| Crystal | Space group | Functional | Cv (T = 50 K) [J/(mol K)] | Cv (T = 100 K) [J/(mol K)] | Cv (T = 200 K) [J/(mol K)] | Cv (T = 298 K) [J/(mol K)] | Cv (T = 600 K) [J/(mol K)] | Cv (T = 1000 K) [J/(mol K)] |
|---|---|---|---|---|---|---|---|---|
| Sn₅O₂(PO₄)₂ | P1̄, triclinic | r2SCAN | 88 | 168 | 260 | 313 | 382 | 408 |